We ran SevenNet-0 (machine-learned potential) on Sr2CrHfO6 (space group Fm-3m) and found that its unit cell volume is 512.0 Å³, its number of formula units Z is 4 and its volume per atom is 12.80 Å³.

When HfPtO4 (space group Cmmm) is calculated with DFT-PBEsol, the unit cell volume (12 atoms) is 139.3 Å³ and the volume per atom is 11.61 Å³.

We ran PET-OMat-S (machine-learned potential) on Fe2CoMn3Ni2 (space group R3m) and found that its unit cell volume (hexagonal axes) is 258.3 Å³ and its number of atoms in the cell is 24.

We ran BLYP on GaNb4S8 (space group F-43m) and found that its unit cell volume is 1086 Å³ and its number of atoms in the cell is 52.

We ran r2SCAN+rVV10 on IrSi2O6 (space group P-1) and found that its unit cell volume is 223.6 Å³, its number of atoms in the cell is 18 and its volume per atom is 12.42 Å³.

We ran DFT-r2SCAN on LaRh2Sb2 (space group P4/nmm) and found that its unit cell volume (Z = 2) is 217.9 Å³.

We ran DFT-PBE on quartz-type GeO2 and found that its unit cell volume (Z = 3) is 127.6 Å³.

We ran r2SCAN+rVV10 on Hf5Sn4 (space group P63/mcm) and found that its unit cell volume (Z = 2) is 383.9 Å³.